r2SCAN+rVV10 predicts that Cs2P2Se6 (space group Immm) has an electron mass (along a) of 0.67 m_e, an electron mass (along c) of 0.80 m_e and an electron mass (along b) of 1.9 m_e.

r2SCAN predicts that CsNpWO6 (space group Imma) has an electron mass (along a) of 1.0 m_e, an electron mass (along c) of 1.2 m_e and an electron mass (along b) of 2.2 m_e.

r2SCAN+rVV10 predicts that CsKSe (space group Pnma) has an electron mass (along a) of 0.28 m_e, an electron mass (along c) of 0.29 m_e and an electron mass (along b) of 0.31 m_e.

r2SCAN+rVV10 gives CsSrVSe4 (space group P21/m) an electron mass (along b) of 1.1 m_e, an electron mass (along a) of 2.7 m_e and an electron mass (normal to the ab plane) of 7.9 m_e.

r2SCAN gives KAgMgF4 (space group I4mm) an electron mass (in the ab plane) of 0.60 m_e and an electron mass (along c) of 0.72 m_e.

r2SCAN+rVV10 predicts that TlAcSeS (space group R3m) has an electron mass (in the ab plane) of 0.75 m_e and an electron mass (along c) of 1.4 m_e.

r2SCAN+rVV10 gives C11H8N2 (space group Fdd2) an electron mass (along c) of 3.7 m_e, an electron mass (along b) of 16 m_e and an electron mass (along a) of 27 m_e.

r2SCAN+rVV10 gives C18H18Eu2N2O22 (space group P-1) an electron mass (at 3° from b) of 9.3 m_e.

r2SCAN+rVV10 gives CaTe (calcium monotelluride) (space group P63/mmc) an electron mass (in the ab plane) of 0.36 m_e and an electron mass (along c) of 0.76 m_e.

r2SCAN+rVV10 predicts that C10H18O4 (space group P-1) has an electron mass (at 22° from a) of 1.4 m_e and an electron mass (along [110]) of 1.9 m_e.

r2SCAN+U gives ZnMnCr2O6 (space group R3) an electron mass (in the ab plane) of 5.1 m_e and an electron mass (along c) of 2.9 m_e.

r2SCAN+U predicts that Sr4GaMoO8 (space group Cmmm) has an electron mass (along a) of 0.91 m_e and an electron mass (along c) of 2.2 m_e.

r2SCAN predicts that Cs2RaP2O6 (space group R-3m) has an electron mass (in the ab plane) of 0.60 m_e and an electron mass (along c) of 0.61 m_e.

r2SCAN+rVV10 predicts that Ba4OSe2S (space group Imma) has an electron mass (along b) of 0.35 m_e, an electron mass (along a) of 0.35 m_e and an electron mass (along c) of 1.3 m_e.

r2SCAN+U gives Rb2NaNi2F7 (space group I4/mmm) an electron mass (in the ab plane) of 3.0 m_e.

r2SCAN+rVV10 predicts that AgGeO3 (space group Pmma) has an electron mass (along b) of 0.91 m_e, an electron mass (along a) of 1.9 m_e and an electron mass (along c) of 8.9 m_e.

r2SCAN predicts that SrLaON (space group Pmma) has an electron mass (along c) of 0.30 m_e, an electron mass (along b) of 0.41 m_e and an electron mass (along a) of 0.68 m_e.

r2SCAN gives Li2PbO3 (lithium metaplumbate) (space group C2/c) an electron mass (at 4° from the normal to the bc plane) of 0.41 m_e and an electron mass (across that direction) of 0.42 m_e.

r2SCAN+U gives CoMnSeO6 (space group C2/c) an electron mass (at 14° from [101]) of 0.53 m_e, an electron mass (along b) of 1.2 m_e and an electron mass (at 18° from [10−1]) of 2.9 m_e.

r2SCAN+rVV10 gives Cs4AcO4 (space group C2/m) an electron mass (at 21° from the normal to the ab plane) of 3.2 m_e, an electron mass (along b) of 20 m_e and an electron mass (at 3° from [10−1]) of 39 m_e.

r2SCAN+rVV10 predicts that Fr2Li2P2S6 (space group C2/m) has an electron mass (along b) of 0.41 m_e, an electron mass (at 4° from the normal to the ab plane) of 0.97 m_e and an electron mass (at 4° from a) of 3.7 m_e.

r2SCAN+rVV10 gives C5H5BBrNO2 (space group P21/c) an electron mass (along b) of 1.9 m_e, an electron mass (at 20° from a) of 2.1 m_e and an electron mass (at 20° from the normal to the ab plane) of 5.8 m_e.

r2SCAN predicts that Cs3ZrF7 (space group Cm) has an electron mass (at 18° from the normal to the bc plane) of 0.64 m_e and an electron mass (across that direction) of 0.52 m_e.

r2SCAN predicts that Pb3(IO3)2Cl4 (space group C2/c) has an electron mass (at 2° from c) of 0.94 m_e, an electron mass (along b) of 2.5 m_e and an electron mass (at 2° from the normal to the bc plane) of 5.0 m_e.